TiCuAl2 (P4/mmm) by EAM (force field) (remark: doubtful: it relaxed to a cell whose proportions differ from the given one's by over 8%) => volume of the conventional unit cell (Z = 1) 63.25 Å³, volume per atom 15.81 Å³
GaAlN2 (P3m1) by PET-OMAD-S+D3(BJ) (machine-learned potential) => volume of the conventional unit cell (4 atoms) 42.96 Å³
PtNiGeSi (Pmn21) by DFT-PBE => volume of the conventional unit cell (Z = 2) 117.1 Å³
In2Al2P3As (R3m) by optB86b-vdW => volume of the conventional unit cell (hexagonal axes, 24 atoms) 572.5 Å³